First-principles data

- C13H22O3 (space group P21): r²SCAN+rVV10 unit cell volume 556.3 Å³, number of atoms in the cell 76